Simulation summary

Formula, Symmetry, Method, Remark, Result
Ba2CaReO6, Fm-3m, r2SCAN, -, average on-site plus induced spin moment μs per Re 0.99 μB
TiCr2SiC4, P3m1, PBEsol, doubtful; without LO-TO splitting, top zone-centre optical mode 747 cm^-1
Pm-3m AuZn(100) on Fm-3m SrO(100), -, r²SCAN+rVV10, -, shortest film–substrate distance 2.06 Å; interfacial dipole 3.45 eV
orthorhombic LiVPO5, -, r2SCAN, -, net magnetic moment μ 0.12 μ_B/atom